DFT (r2SCAN) predicts that CeRh4Zn3 (R-3m) has a volume of the unit cell (hexagonal axes, Z = 3) of 361.2 Å³. DFT (r2SCAN) predicts that Zr2AuAl2 (P4/mbm) has a volume of the unit cell of 187.8 Å³ and a number of formula units Z of 2. SevenNet-0 (machine-learned potential) predicts that chalcopyrite copper aluminum diselenide has a volume of the unit cell of 355.9 Å³, a number of formula units Z of 4 and a volume per atom of 22.24 Å³. DFT (r2SCAN) predicts that K5CuO2Te (P4/mmm) has a volume of the unit cell (Z = 1) of 258.9 Å³ and a volume per atom of 28.76 Å³. DFT-PBEsol predicts that cubic lead fluoride (remark: doubtful) has a volume of the unit cell of 204.3 Å³ and a number of atoms in the cell of 12. DFT (r2SCAN) predicts that silver chromium thiophosphate (P-31c) has a volume of the unit cell of 428.0 Å³ and a number of formula units Z of 2. DFT (r2SCAN) predicts that La2Au6In (P-3m1) has a volume of the unit cell (9 atoms) of 203.9 Å³. r2SCAN50 predicts that MgMn2Hg2Te5 (Imm2) (remark: not the ground state) has a volume of the unit cell (20 atoms) of 669.0 Å³ and a volume per atom of 33.45 Å³. rVV10 predicts that Cd2SSe (P4/mmm) has a volume of the unit cell (4 atoms) of 90.32 Å³. r2SCAN+rVV10 predicts that orthorhombic cesium perrhenate has a volume of the unit cell (Z = 4) of 465.8 Å³. DFT-PBEsol gives Hf2Ga6C (Fm-3m) a volume of the unit cell of 572.0 Å³, a number of atoms in the cell of 36 and a volume per atom of 15.89 Å³. DFT (r2SCAN) gives wurtzite-derived Mg2SbN3 (Cmc21) a volume of the unit cell (24 atoms) of 324.0 Å³. DFT (LDA) predicts that ZnO (P42/mnm) has a volume of the unit cell (8 atoms) of 95.05 Å³. DFT-PBEsol gives CaB2HfO6 (R-3c) a volume of the unit cell (hexagonal axes) of 675.7 Å³ and a number of atoms in the cell of 60. SevenNet-l3i5 (machine-learned potential) gives V5ReFe4 (P4/mmm) a volume of the unit cell of 123.9 Å³ and a number of atoms in the cell of 10. DFT-PBEsol predicts that Ta3NbIr8 (P1) has a volume of the unit cell of 181.6 Å³ and a number of formula units Z of 1.